{"compound": "R3m BaTiO3(11-20) on Fm-3m CaF2(110)", "method": "r²SCAN+rVV10 with HSE06 band edges", "band offset VBM(film) − VBM(substrate) [eV]": 2.94, "band offset CBM(film) − CBM(substrate) [eV]": -2.89}
{"compound": "cubic holmium(III) nitride", "space_group": "No. 225", "method": "OFR2", "enthalpy of formation [eV/atom]": -1.97, "measured": "formation enthalpy -356 kJ/mol (rock salt)"}
{"compound": "orthorhombic Pd2Al", "space_group": "No. 36", "system": "at the lattice parameters of Au2Al", "method": "PBEsol", "lowest ω_opt(Γ) (< 0 if imaginary) [cm^-1]": 57.64}
{"compound": "orthorhombic K2CdSn", "space_group": "No. 63", "system": "neutral antisite Sn on the Cd sublattice (SnCd), 32 atoms/cell", "method": "HSE06", "remark": "doubtful: the moment doesn't fit the electron count, so bands are partly filled on this k-mesh", "calculated highest occupied to lowest unoccupied eigenvalue gap [eV]": 0.000, "total magnetization of the cell [Bohr magnetons]": 1.002, "maximum spin magnetic moment on a single atom [Bohr magnetons]": 0.141}
{"compound": "C15H16N2O5S", "space_group": "P-1", "method": "r²SCAN+rVV10", "average volume per atom [Å3/atom]": 9.6}
{"compound": "monoclinic La2SnSe4", "space_group": "No. 12", "method": "r²SCAN+rVV10", "average volume per atom [Å3/atom]": 32.1}
{"compound": "orthorhombic BiN2F5", "space_group": "No. 71", "system": "ε_biax = +3% in the (100) plane, all other strains zero", "method": "G0W0+BSE", "exciton binding energy (lowest direct state) [eV]": 3.819, "optical gap (lowest bright exciton) [eV]": 3.679, "n(589 nm) with excitonic effects": 1.433}
{"compound": "orthorhombic Tb2ReC2", "space_group": "No. 62", "method": "r2SCAN", "400–700 nm absorption cross section per volume of a sphere in water in the small-particle limit [μm²/μm³]": 16, "700–1350 nm absorption cross section per volume of a sphere in water in the small-particle limit [μm²/μm³]": 6.6}
{"compound": "monoclinic TiMn3P2", "space_group": "No. 12", "method": "r2SCAN", "net magnetization [μ_B/atom]": 0.50}
{"compound": "tetragonal PrBi2O4Br", "space_group": "No. 123", "system": "p-type transport", "method": "r²SCAN with spin–orbit coupling", "max. power factor/τ (Seebeck magnitude ≥ 100 μV/K, T = 300 K) [×10¹⁰ W/(m K² s)]": 12}
{"compound": "rhombohedral Li2TcBr6", "space_group": "No. 148", "method": "r²SCAN+rVV10", "(Vxx − Vyy)/Vzz at the Br site": 0.03, "absolute value of eQV_zz/h at the bromine nucleus [MHz]": 226, "maximum bromine nuclear quadrupole resonance (NQR) frequency [MHz]": 113}
{"compound": "Ti3VO8", "space_group": "C222", "method": "r²SCAN+U shifted to the HSE06 gap", "refractive index na at 589 nm": 2.21, "index of refraction for b-polarized light (589 nm)": 2.39, "refractive index along the c axis at 589 nm": 2.41}